Compound, Space group, Theory, Result
La2SeSO2, Cmc21, SevenNet-l3i5 (machine-learned potential), conventional cell volume (Z = 4) 487.6 Å³
GaAl3N4, "P3m1, trigonal", LDA, conventional cell volume (8 atoms) 83.68 Å³
4H-CdI2, -, optB86b-vdW, conventional cell volume (Z = 2) 214.9 Å³; volume per atom 35.82 Å³
CoSn3Br3, "P21/m, monoclinic", r2SCAN+rVV10, conventional cell volume 362.5 Å³; number of atoms in the cell 14